trigonal VTa3Hf2C6 [P-3m1, trigonal]
functional: r2SCAN
density of states within about 0.4 eV of the Fermi level: 0.308 states/eV per atom

trigonal BaGeV2O8 [P-3, trigonal]
functional: r2SCAN
shear modulus: 37.4 GPa
Young's modulus: 85.1 GPa
Poisson ratio: 0.14
density: 4.27 g/cm³
hydrostatic bulk modulus: 37.4 GPa
universal anisotropy index: 0.65

melt-quenched amorphous Si14.5Al13.4B9.3O62.9
functional: r2SCAN+rVV10
remark: a learned potential made the glass; the cells have voids
harmonic heat capacity (500 K): 1.04 J/(g K)
harmonic heat capacity (600 K): 1.11 J/(g K)

InSe, sheet, -0.8% uniaxial strain along a shortest lattice vector
functional: PBEsol
electron affinity: 4.33 eV

Ge3Te2Se [P3m1], at 300 K
functional: r2SCAN+rVV10
cubic forces at classical thermal displacements percent of harmonic: 21
four phonon percent of heat carrying phonons scattering: 12
tunnelling percent of conductivity: 10

cubic SrPd2 (100) grown on cubic Cu3NbSe4 (100)
functional: r2SCAN+rVV10
remark: this method failed a lab check: work of separation
work of separation: 1.45 J/m²

MnCoSb [P4/nmm]
functional: r2SCAN
magnetisation: 1.18 T
spin polarisation at Fermi level: 36 %
lab value: MnCoSb (Fm-3m superstructure of C1b): saturation moment per atom = 1.27 μB (stoichiometric bulk sample)

hexagonal GaSr6N5 [P63/mcm, hexagonal], calculated at 300 K
functional: r2SCAN
cubic forces at classical thermal displacements percent of harmonic: 18
four phonon percent of heat carrying phonons scattering: 9
tunnelling percent of conductivity: 10

trigonal Au2Mn4CN [P-3m1, trigonal]
functional: r2SCAN
remark: metallic, and in good metals electrons carry most of the heat
bulk over shear modulus: 2.02
longitudinal sound speed: 4.60 km/s
transverse sound speed: 2.51 km/s
mean sound speed: 2.80 km/s
Debye temperature: 357 K
minimum lattice thermal conductivity: 0.98 W/(m K)

tetragonal Ni3Pd2PtFe4 [P4mm, tetragonal], Cr_Fe (site 4 of 4), 25% Cr substitution
functional: r2SCAN
density of states within about 0.4 eV of the Fermi level: 0.804 states/eV per atom
spin polarisation near the Fermi level: -20.00 %
net spin moment of the cell: 13.63 μB
largest spin moment on one atom: 3.205 μB

tetragonal TaSmNaKO5 [P4/nmm, tetragonal], H_i
functional: HSE06
remark: 4f levels left out
transition level above valence band (+1/-1): 3.41 eV
transition level below conduction band (+1/-1): 1.67 eV

Fe2Pt8Zn [C2/m]
functional: r2SCAN + spin-orbit coupling
magnetic anisotropy constant: 2.26 MJ/m³
magnetic anisotropy energy: 1.1 meV per magnetic atom
magnetic anisotropy field: 9.0 T
magnetic hardness parameter: 2.66
bound on the energy product: 80 kJ/m³
spin magnetisation: 0.63 T

CuScTe2 [R3m]
functional: r2SCAN and r2SCAN+rVV10
static dielectric constant: 19.9

triclinic C11H11NO5Zn [P-1, triclinic], (10-2) surface plane, terminated by H (out of COH2), with CH2 (out of C5H3), half a layer of H, O (out of O2H), half a layer of H, OH (out of O2H), half a layer of H, N, C4H (out of C5H3), C, ZnCH, O, 3 C, COH (out of COH2) and H beneath, from the bulk band edges
functional: r2SCAN+rVV10
surface ionization energy: 5.97 eV

orthorhombic La2OSBr2 [Pmc21, orthorhombic]
functional: r2SCAN+rVV10
formation energy: -2.79 eV/atom

Mg2Y/AlGaN2 (000-1) Schottky junction
functional: r2SCAN with HSE06 band edges
remark: this method failed its lab check
electron barrier: 1.46 eV
hole barrier: 2.73 eV

monoclinic Al2CaSiO6 [Cc, monoclinic], Li_Ca
functional: DD-RSH-CAM
remark: further charges may be stable
transition level above valence band (0/-1): 2.92 eV
transition level below conduction band (0/-1): 5.79 eV

NiCu5 [C2/m]
functional: r2SCAN
mean Bader basin volume (Ni): 11.5 Å³
mean Bader basin volume (Cu): 11.2 Å³

Tl2Np2O7 [C2/m]
functional: r2SCAN
mean electron effective mass: 3.20 m_e

monoclinic SnAgTeO6 [C2/c, monoclinic]
functional: r2SCAN
mean phonon frequency (Ag): 132 cm-1
mean phonon frequency (Sn): 201 cm-1
mean phonon frequency (Te): 246 cm-1
mean phonon frequency (O): 458 cm-1

monoclinic Ba3Br5Cl [C2/c, monoclinic]
functional: r2SCAN+rVV10
energy above hull: 41 meV/atom
cohesive energy: 4.32 eV/atom
density: 4.26 g/cm³

orthorhombic NiPtB2 [Pmn21, orthorhombic], in the unit cell of CoNiB2
functional: r2SCAN
phonon-limited resistivity at 300 K: 20.5 μΩ cm

tetragonal Hg4MgS5 [I-4, tetragonal]
functional: r2SCAN+rVV10
shear modulus: 14 GPa
Young's modulus: 40 GPa

diamond (C), Ag_C
functional: r2SCAN with HSE06 band edges
relaxation energy (hole capture at charge -1): 0.15 eV
mean phonon energy (hole capture at charge -1): 87 meV
lower bound on the Huang Rhys factor (hole capture at charge -1): 1.7
emission width at 300 K (hole capture at charge -1): 0.27 eV